orthorhombic Hf1 Rh1 Zn2 (Pmmn) was studied in r²SCAN, where its interband ε2 (0.5 eV) equals 18, its interband ε2 (0.75 eV) equals 12, its interband ε2 (1 eV) equals 15, its interband ε2 (1.25 eV) equals 19, its interband ε2 (1.5 eV) equals 29 and its interband ε2 (2 eV) equals 22. triclinic Nb2 Ta4 W5 (P-1) was studied in r²SCAN, where its interband ε2 (0.5 eV) equals 59, its interband ε2 (0.75 eV) equals 31, its interband ε2 (1 eV) equals 23, its interband ε2 (1.25 eV) equals 20, its interband ε2 (1.5 eV) equals 21 and its interband ε2 (2 eV) equals 21. Within r²SCAN, tetragonal Au1 B2 Ir2 (I4/mmm) is found to have an interband ε2 (3 eV) of 15 and an interband ε2 (5 eV) of 8.0. Within r²SCAN, PdCr2S4 (Fd-3m) is found to have an interband ε2 (3 eV) of 8.8 and an interband ε2 (5 eV) of 5.1.